Computed values

Task: estimate the HSE06 with spin–orbit coupling result for electron carriers in BiLaO4 (P2_1/c).
Answer: thermoelectric power (TEP) at 300 K with doping of 1e+18 per cubic centimetre -421 uV/K, thermoelectric power (TEP) at 300 K with doping of 1e+19 per cubic centimetre -230 uV/K, thermoelectric power (TEP) at 300 K with doping of 1e+20 per cubic centimetre -81 uV/K and thermoelectric power (TEP) at 300 K with doping of 1e+21 per cubic centimetre -29 uV/K

Task: estimate the HSE06 with spin–orbit coupling result for electron carriers in CdBaPF (P4/nmm).
Answer: thermoelectric power (TEP) at 300 K with doping of 1e+18 per cubic centimetre -368 uV/K, thermoelectric power (TEP) at 300 K with doping of 1e+19 per cubic centimetre -182 uV/K and thermoelectric power (TEP) at 300 K with doping of 1e+20 per cubic centimetre -58 uV/K

Q: What does r²SCAN with spin–orbit coupling give for hole transport in hexalithium disilicate (Li6Si2O7) (P-42_1m) (remark: The holes are so heavy that they may hop rather than move in bands, which the calculation assumes)?
A: The thermoelectric power (TEP) at 300 K with doping of 1e+18 per cubic centimetre is 787 uV/K, the thermoelectric power (TEP) at 300 K with doping of 1e+19 per cubic centimetre is 589 uV/K, the thermoelectric power (TEP) at 300 K with doping of 1e+20 per cubic centimetre is 391 uV/K and the thermoelectric power (TEP) at 300 K with doping of 1e+21 per cubic centimetre is 196 uV/K.

Q: What does HSE06 with spin–orbit coupling give for hole transport in InScF6 (R-3) (remark: The holes are so heavy that they may hop rather than move in bands, which the calculation assumes)?
A: The thermoelectric power (TEP) at 300 K with doping of 1e+18 per cubic centimetre is 839 uV/K, the thermoelectric power (TEP) at 300 K with doping of 1e+19 per cubic centimetre is 640 uV/K, the thermoelectric power (TEP) at 300 K with doping of 1e+20 per cubic centimetre is 442 uV/K and the thermoelectric power (TEP) at 300 K with doping of 1e+21 per cubic centimetre is 246 uV/K.

Q: What does HSE06 with spin–orbit coupling give for electron carriers in PdHfSi (Pnma)?
A: The thermoelectric power (TEP) at 300 K with doping of 1e+18 per cubic centimetre is 2 uV/K, the thermoelectric power (TEP) at 300 K with doping of 1e+19 per cubic centimetre is 1 uV/K, the thermoelectric power (TEP) at 300 K with doping of 1e+20 per cubic centimetre is -16 uV/K and the thermoelectric power (TEP) at 300 K with doping of 1e+21 per cubic centimetre is -19 uV/K.

Task: estimate the r²SCAN with spin–orbit coupling result for electrons in Mg6SiO8 (Fm-3m).
Answer: thermoelectric power (TEP) at 300 K with doping of 1e+18 per cubic centimetre -374 uV/K, thermoelectric power (TEP) at 300 K with doping of 1e+19 per cubic centimetre -186 uV/K and thermoelectric power (TEP) at 300 K with doping of 1e+20 per cubic centimetre -55 uV/K

Q: What does r²SCAN with spin–orbit coupling give for holes in Cu3N (Pm-3m) (remark: The undoped crystal's own electrons and holes change the coefficient by 10 μV/K or more up to 10¹⁸ per cm³ at 300 K, up to 10²⁰ at 600 K and up to 10²⁰ at 900 K, and the second set's often at heavier doping and lower temperature too. Those values, of which some even have their sign reversed, hang on the gap, and on giving electrons and holes the same relaxation time. r2SCAN usually makes a gap too narrow. HSE06 gives these bands a gap of 0.76 eV)?
A: The thermoelectric power (TEP) at 300 K with doping of 1e+18 per cubic centimetre is 96 uV/K, the thermoelectric power (TEP) at 300 K with doping of 1e+19 per cubic centimetre is 300 uV/K, the thermoelectric power (TEP) at 300 K with doping of 1e+20 per cubic centimetre is 181 uV/K and the thermoelectric power (TEP) at 300 K with doping of 1e+21 per cubic centimetre is 60 uV/K.

Task: estimate the r²SCAN with spin–orbit coupling result for electron carriers in PtSr2O3 (Immm) (remark: The undoped crystal's own electrons and holes change the coefficient by 10 μV/K or more up to 10¹⁸ per cm³ at 600 K and up to 10¹⁹ at 900 K, and the second set's often at heavier doping and lower temperature too. Those values hang on the gap, and on giving electrons and holes the same relaxation time. r2SCAN usually makes a gap too narrow. HSE06 gives these bands a gap of 1.98 eV).
Answer: thermoelectric power (TEP) at 300 K with doping of 1e+18 per cubic centimetre -625 uV/K, thermoelectric power (TEP) at 300 K with doping of 1e+19 per cubic centimetre -426 uV/K, thermoelectric power (TEP) at 300 K with doping of 1e+20 per cubic centimetre -228 uV/K and thermoelectric power (TEP) at 300 K with doping of 1e+21 per cubic centimetre -50 uV/K